Simulation summary

1. Ca2BN2H (Pnma): DFT-r2SCAN unit cell volume 333.1 Å³, number of formula units Z 4
2. PtNa2H6 (Fm-3m): MACE-MPA-0 (machine-learned potential) unit-cell volume 398.0 Å³, number of formula units Z 4, volume per atom 11.06 Å³
3. VTaZr2Ge2 (Immm): MACE-MPA-0 (machine-learned potential) unit cell volume (Z = 2) 214.6 Å³
4. AgYS2 (P3m1): DFT-r2SCAN conventional cell volume 93.48 Å³, number of atoms in the cell 4, volume per atom 23.37 Å³
5. SrCuGa (P63/mmc): DFT-PBEsol unit cell volume (Z = 2) 137.2 Å³
6. GeV2O7 (Pa-3): r²SCAN+U volume of the unit cell 584.8 Å³, number of atoms in the cell 40
7. C14H4S12 (P-1): r²SCAN+rVV10 unit-cell volume (30 atoms) 451.2 Å³
8. Ga2RbCsO4 (I-4): DFT (LDA) conventional cell volume (16 atoms) 262.5 Å³
9. PbZnAg2Te4 (I-42m): DFT-PBEsol unit cell volume 511.2 Å³, number of formula units Z 2
10. Cd2TeSe (P-4m2): r²SCAN+rVV10 conventional cell volume 376.3 Å³, number of formula units Z 3
11. Ba2CuNbO6 (R-3m): DFT-r2SCAN unit cell volume (hexagonal axes, Z = 6) 826.8 Å³, volume per atom 13.78 Å³
12. MoP2 (Cmc21): DFT-HSE06 unit-cell volume 172.7 Å³, number of formula units Z 4, volume per atom 14.39 Å³